Simulation summary

Task: estimate the r2SCAN result for triclinic VMnNaS3 [P-1, #2].
Answer: total moment μ_tot 0.00 μB per formula unit

Q: What does r2SCAN give for Dion–Jacobson potassium calcium niobate [P21/m, #11]?
A: The net magnetic moment is 0.00 μB/formula unit.

Task: estimate the SCAN result for Ni7Au [Fm-3m].
Answer: magnetic moment 5.56 μB per formula unit

Q: What does HSE06 give for wurtzite-derived magnesium germanium nitride?
A: The total spin moment is 0.00 μB per formula unit.

Q: What does r2SCAN give for orthorhombic HfCu2O4 [Imma, #74]?
A: The total spin moment is 2.00 μB/formula unit.

Q: What does r2SCAN give for hexagonal Co6HfP4 [P-6m2, #187]?
A: The magnetic moment is 3.90 μB/formula unit.

Q: What does r2SCAN give for monoclinic Hf2Sc2N3 [C2/m, #12]?
A: The total spin moment is 0.00 μB/formula unit.

Task: estimate the r²SCAN+SOC result for Heusler InCo2Fe [Fm-3m, #225].
Answer: total spin moment per formula unit 5.46 μB